crystal & space group & case & method & remark & result \\
\hline
Ca₃PbSe₄ & I4/mmm & - & TM & doubtful: it includes the strain energy of another functional's geometry & formation enthalpy -1.7 eV/atom \\
Cd₄Se₃Te & Pc & P_Se center (site 1 of 3), sublattice concentration 1/12 & DFT-PBEsol & - & substitutional energy 1.9 eV \\
Cu₃MgScSe₄ & P4̄3m & - & DFT-r2SCAN & - & longitudinal e_max 0.11 C/m²; highest longitudinal piezoelectric charge constant d 2.3 pC/N; maximum piezoelectric strain constant in shear 4.0 pC/N; magnitude of d_h 0.0 pC/N; largest longitudinal open-circuit electric field per unit uniaxial stress 27.9 mV m/N; max. coupling kt² 0.2 % \\
LaMn3Si2 & C2/m & - & DFT-r2SCAN & - & plasma frequency 1.62 eV; RMS Fermi velocity 1.61 ×10⁵ m/s; bulk resistivity × electron mean free path 33.9 ×10⁻¹⁶ Ω m²; min. plasma freq. 1.32 eV; largest principal plasma frequency 1.96 eV; figure of merit ρλ along the optimal transport axis 25.9 ×10⁻¹⁶ Ω m² \\
Ca₄ZrTa₃N₈ & R3̄m & - & DFT-r2SCAN & - & bare intraband plasma frequency ħω_p 4.71 eV; lowest principal unscreened plasma frequency 3.85 eV; energy of the lowest-lying plasmon 1.79 eV; optical transparency window width ΔE above the plasmon 0.00 eV; opaque-surface solar absorptance α_sol 53 %; luminous transmittance of a 10 nm thick film 73 % \\
ZrNbN₂ & P6₃/mmc & (101̄2) surface plane & DFT-r2SCAN & - & E_surf 1.6 J/m^2 \\
BaSr₃Ca₄ & Immm & - & DFT-r2SCAN & - & occupation n_5p per Ba atom 6.0; E_F-referenced center of mass of the occupied Ba 5p partial DOS -14.58 eV \\
Ba₄Ag & Fdd2 & - & DFT-r2SCAN & - & formation enthalpy -0.1 eV/atom \\
beta-lead phosphate & R3̄m & - & r2SCAN+rVV10 & - & Pugh's ratio B/G 5.57; longitudinal acoustic velocity 3.64 km/s; shear sound velocity 1.39 km/s; mean sound velocity v_m 1.57 km/s; Debye characteristic temperature 197 K; minimum lattice thermal conductivity 0.63 W/(m·K) \\
bismuth oxytelluride & I4/mmm & Si_Te center, sublattice concentration 1/5 & PET-MAD-S 1.6 (machine-learned potential) & - & substitutional energy 2.8 eV \\
CuAl₀.₇₅B₀.₂₅Se₂ & I4̄2d & randomly mixed alloy & DFT-r2SCAN & - & formation enthalpy -0.6 eV/atom \\
calcium metavanadate & C2/c & (010) surface plane, slab thickness = 9.8 Å & DFT-HSE06 & - & calculated E_gap 4.8 eV \\
Na3La2ScTe6 & C2/m & - & r2SCAN+rVV10 & - & magnitude of e²qQ/h at the Sc site 2.55 MHz; Sc NQR frequency ν_NQR (highest line) 0.536 MHz \\
yttrium monoxide & R3̄m & - & r2SCAN+rVV10 & - & rigidity modulus 52 GPa; Young's modulus 136 GPa \\
Sn(SO3)2 & P21/c & electrons & r2SCAN + spin-orbit coupling & - & maximum PF/τ at 600 K 25 ×10¹⁰ W/(m K² s); maximum PF/τ at 900 K 41 ×10¹⁰ W/(m K² s) \\
GeSiO4 & I-4 & - & AMSET (on r2SCAN's bands) & - & electron drift mobility in the photodiode 55.3 cm²/(V s); hole drift mobility in the photodiode 0.7 cm²/(V s) \\